| Crystal | Space group | Theory | ΔE_hull [meV atom⁻¹] | Cohesion energy [eV/atom] | Density of states at the Fermi energy [per eV per atom] | Unrenormalized Sommerfeld coefficient γ_0 [mJ/(mol K²)] | Crystallographic density D_x [g/cm3] |
|---|---|---|---|---|---|---|---|
| YGaGe2 | P4/mmm, no. 123 | r2SCAN | 125 | 4.11 | 0.38 | 3.56 | 6.43 |